First-principles data

compound; space group; functional; result
monoclinic InRhCa₄; C2/c; r2SCAN; "nearest-neighbour Ca–Rh distance 2.87 angstrom; nearest-neighbour Ca–In distance 3.29 angstrom"
hexagonal CuSrGe; P6̄m2; r2SCAN; "nearest-neighbour Cu–Ge distance 2.41 angstrom; nearest-neighbour Sr–Ge distance 3.34 angstrom"